First-principles data

Formula & Space group & Theory & Result \\
\hline
InGaAsSb & P3m1 & PBEsol & unit-cell volume 113.3 Å³; number of atoms in the cell 4 \\
Co4SiGe3 & R3 & PBE & unit-cell volume (hexagonal axes) 289.3 Å³; number of formula units Z 3; volume per atom 12.05 Å³ \\
ClCsKNO8 & I-4m2, No. 119 & PBE & unit-cell volume 421.4 Å³; number of formula units Z 2 \\
LiAuP2 & C2/m & r²SCAN-L & unit-cell volume (Z = 2) 152.3 Å³ \\